DFT results

YPt2Al3 in C2/m
functional: r2SCAN
hull distance: 34 meV per atom
cohesive energy: 5.48 eV per atom
DOS at the Fermi level: 0.42 per eV per atom
bare Sommerfeld coefficient: 6.00 mJ/(mol K²)
ρ: 8.63 g/cm^3
formation energy with SOC: -1.097 eV per atom
lab value: YPt2Al3 (YPt2Al3 type, Cmmm): density = 8.93 g/cm³ (single crystal, X-ray density, single-crystal XRD)